Calculated properties

[PBEsol+DMFT] monoclinic Zr₄Nb₂Fe₃Zn₃ (#12): coefficient of the T-linear term in the electronic heat capacity = 62.47 mJ/(mol K²)
[r²SCAN] trigonal EuMgZnAs₂ (#156): convex hull distance ΔE_hull = 0.0 meV atom⁻¹, energy of cohesion = 3.21 eV per atom, DOS at the Fermi level = 0.07 per eV per atom, γ_band = 0.80 mJ/(mol K²), density = 5.69 g/cm³
[r²SCAN] hexagonal Sc₅Sn₃P (#193): convex hull distance ΔE_hull = 0.0 meV atom⁻¹, energy of cohesion = 4.68 eV per atom, DOS at the Fermi level = 0.37 per eV per atom, γ_band = 7.92 mJ/(mol K²), density = 5.14 g/cm³, formation energy per atom including spin-orbit coupling = -0.979 eV per atom
[r²SCAN] tetragonal Fe₂AlGe (#123): convex hull distance ΔE_hull = 175 meV atom⁻¹, energy of cohesion = 4.20 eV per atom, DOS at the Fermi level = 0.73 per eV per atom, γ_band = 6.88 mJ/(mol K²), density = 7.16 g/cm³